* weberite-type Y₃TaO₇(011) slab (No. 20): r2SCAN surface EA (semi-local DFT) 2.44 eV, surface IE (semilocal DFT) 6.57 eV
* Er₂GeO₅(100) slab (No. 15): r2SCAN (remark: about 0.7 eV more on a face of like energy; 4f levels left out) surface EA (semi-local DFT) 1.86 eV, surface IE (semilocal DFT) 6.47 eV
* Cd₂Si₂AsP₃(11-1) slab (No. 5): r2SCAN+rVV10 surface EA (semi-local DFT) 4.01 eV, surface IE (semilocal DFT) 5.47 eV
* Ac₂GaN₃(013) slab (No. 62): r2SCAN+rVV10 surface EA (semi-local DFT) 2.13 eV, surface IE (semilocal DFT) 3.12 eV